r2SCAN+rVV10 gives Mg4ZnSe5 (R3m) a r2SCAN-BTE phonon thermal conductivity at 300 K, maximised over all directions of 15.06 W/mK.
r2SCAN+rVV10 gives Hg2Zn2TeS3 (C2) a r2SCAN-BTE phonon thermal conductivity at 300 K, maximised over all directions of 0.78 W/mK.